{"compound": "YAg", "space_group": "Cmcm, orthorhombic", "method": "r²SCAN+rVV10", "magnetic moment per formula unit [μB]": 0.00}
{"compound": "Tl2Cu2MnTe4", "space_group": "C2/m, monoclinic", "method": "r²SCAN+rVV10", "net moment [μB/formula unit]": 3.76}
{"compound": "KZnNpS3", "space_group": "Cmcm, orthorhombic", "method": "r²SCAN+rVV10", "magnetic moment per formula unit [μB]": 4.00}
{"compound": "Ni2AuZn", "space_group": "C2/m, monoclinic", "method": "PBEsol", "remark": "another spin order may be lower", "net magnetic moment [μB per formula unit]": 0.52}
{"compound": "La2Ag", "space_group": "I4/mmm, tetragonal", "method": "PBE", "net moment per formula unit [μB]": 0.00}
{"compound": "EuSiF6", "space_group": "P42/mcm, tetragonal", "method": "r2SCAN", "remark": "the magnetic order is undecided", "magnetic moment [μB per formula unit]": 7.00}
{"compound": "Ti2PtAl3", "space_group": "P63/mmc, hexagonal", "method": "WC", "remark": "doubtful", "net moment [μB/formula unit]": 0.02}
{"compound": "lanthanum oxytelluride", "space_group": "I4/mmm, tetragonal", "method": "r²SCAN+rVV10", "magnetic moment [μB/formula unit]": 0.00}
{"compound": "ScNi8In3", "space_group": "P3m1, trigonal", "method": "r2SCAN", "net moment [μB/formula unit]": 1.61}
{"compound": "Mn2SbN", "space_group": "P-6m2, hexagonal", "method": "TASK", "remark": "not the ground state", "net moment [μB/formula unit]": 9.38}
{"compound": "Tc2RhSi2", "space_group": "I4/mmm, tetragonal", "method": "r2SCAN", "net moment per formula unit [μB]": 0.00}
{"compound": "In4AsP3", "space_group": "I-42m, tetragonal", "method": "HSE06+D3", "magnetic moment per formula unit [μB]": 0.00}